| compound | space group | theory | remark | result |
|---|---|---|---|---|
| MgScAlTiO6 | R3 | r2SCAN | - | unit-cell volume (hexagonal axes, 30 atoms) 303.0 Å³; volume per atom 10.10 Å³ |
| scheelite-type SrMoO4 | I41/a | vdW-DF2 | - | volume of the conventional unit cell (24 atoms) 375.8 Å³ |
| CaTa2O4 | Pbcm | HSE06 | - | volume of the conventional unit cell (Z = 4) 348.9 Å³; volume per atom 12.46 Å³ |
| Ag3Au3In | Ama2 | r2SCAN | - | unit cell volume (28 atoms) 506.0 Å³; volume per atom 18.07 Å³ |
| Eu2AuGe | Fm-3m | PBEsol | - | volume of the conventional unit cell (16 atoms) 386.9 Å³ |
| BaMgGa2 | Pnma | r2SCAN | - | volume of the unit cell 871.0 Å³; number of formula units Z 8 |
| NiIrCl5 | Immm | r2SCAN+U+rVV10 | - | cell volume V (Z = 2) 382.1 Å³ |
| Ge7Si5 | P31m | HSE06 | - | cell volume V 259.2 Å³; number of formula units Z 1 |
| In2Al4As3Bi3 | P3m1 | vdW-DF2 | - | unit cell volume (12 atoms) 392.7 Å³ |
| MgIrRhAl | F-43m | PBEsol | - | cell volume (Z = 4) 220.4 Å³; volume per atom 13.78 Å³ |
| PdAu | R-3m | CHGNet 0.3.0 (machine-learned potential) | - | unit cell volume (hexagonal axes, 6 atoms) 100.5 Å³ |
| Fe3Ag3O4 | R-3m | PBEsol | not the ground state | unit cell volume (hexagonal axes) 426.7 Å³; number of atoms in the cell 30 |
| K2PdO2 | Immm | PBE | - | cell volume V (Z = 2) 178.5 Å³ |
| Sm2PdO4 | P21/c | r2SCAN | - | unit-cell volume 194.7 Å³; number of atoms in the cell 14 |
| Hf2Zr2V3Fe3W2 | R3m | r2SCAN | - | unit-cell volume (hexagonal axes) 1166 Å³; number of atoms in the cell 72 |
| CaFeCoSi2 | I-4m2 | HSE06 | - | volume of the unit cell (Z = 2) 149.2 Å³ |
| Na2InGaTe4 | Pmm2 | HSE06 | - | cell volume 289.9 Å³; number of formula units Z 1 |
| SnSi3O8 | C2/m | SevenNet-l3i5 (machine-learned potential) | - | unit cell volume 216.3 Å³; number of formula units Z 2; volume per atom 9.013 Å³ |
| RaHfN2 | R-3m | r2SCAN+rVV10 | - | unit cell volume (hexagonal axes) 194.3 Å³; number of atoms in the cell 12; volume per atom 16.19 Å³ |
| ZrTiCSe | P-6m2 | BEEF-vdW | - | unit cell volume (Z = 2) 120.8 Å³; volume per atom 15.10 Å³ |
| cubic AlAs | - | PBE | - | cell volume V 191.6 Å³; number of atoms in the cell 8 |
| Sc2O2Te | P-3m1 | r2SCAN | - | conventional cell volume 79.40 Å³; number of formula units Z 1 |
| MgMnBi2S4Cl2 | C2/m | r2SCAN | not the ground state | cell volume V (20 atoms) 458.1 Å³ |
| InGa3Sb4 | R3m | PBE | - | cell volume (hexagonal axes) 759.1 Å³; number of formula units Z 3; volume per atom 31.63 Å³ |